First-principles data

ordered SrPb₂Te₁.₅Se₁.₅ (No. 12) by HSE12s (remark: doubtful: it includes the strain energy of another functional's geometry) → energy of mixing from SrPb2Te3 and SrPb2Se3 in the Immm structure 19.97 meV/atom